Simulation summary

SevenNet-0 (machine-learned potential) gives Mn5Ni (Amm2) (+2% uniaxial strain along [010]) a volume per atom of 11.0 Å3/atom.
r2SCAN+rVV10 predicts that amorphous titanium lanthanum oxide (Ti0.68La0.32O1.84) (remark: a learned potential made the glass) has a density d of 4.93 g cm⁻³.
r²SCAN gives NbV2Rh (Ama2) (remark: metallic, and in good metals electrons carry most of the heat) a B/G ratio of 2.18, a longitudinal wave speed cL of 6.52 km s⁻¹, a transverse sound velocity of 3.48 km s⁻¹, a Debye-averaged speed of sound of 3.89 km s⁻¹, a Debye temperature θD of 473 K and a κL,min of 1.3 W/(m·K).
r2SCAN+rVV10 gives V2Au3P3 (P-62m) an E_form of -0.14 eV/atom.
r²SCAN gives the (110) surface of ScZr4Co5 (P4/mmm) (8.9 Å film) a surface energy per unit area of 1.99 J m-2.
r²SCAN predicts that Au2F5 (P-1) has a net magnetic moment μ of 0.00 μ_B/atom.
r²SCAN predicts that Ag6Au5Bi (Cmmm) has a R at λ = 450 nm of 66 %, a R at λ = 550 nm of 80 %, a R at λ = 633 nm of 81 % and a R at λ = 650 nm of 81 %.
WC gives CaCuSi3 (I4mm) a DOS within ~0.2 eV of EF of 0.200 states/eV per atom.
r2SCAN+rVV10 gives monoclinic La6Sb5As (#12) a density of states at the Fermi energy of 0.067 per eV per atom.
r2SCAN+U gives triclinic CuNbO3F (#2) a compression modulus of 110 GPa.
HSE06 + spin-orbit coupling gives holes in triclinic GaS2 (#2) an absolute Seebeck coefficient S(T = 900 K) at doping level N = 1e+18 cm⁻³ of 796 μV/K, an absolute Seebeck coefficient S(T = 900 K) at doping level N = 1e+19 cm⁻³ of 598 μV/K, an absolute Seebeck coefficient S(T = 900 K) at doping level N = 1e+20 cm⁻³ of 399 μV/K and an absolute Seebeck coefficient S(T = 900 K) at doping level N = 1e+21 cm⁻³ of 200 μV/K.
r2SCAN+rVV10 predicts that cubic Au(111) grown on cubic ZnTe(110) (remark: this method failed a lab check: work of separation) has an interfacial work of separation of 0.870 J m-2.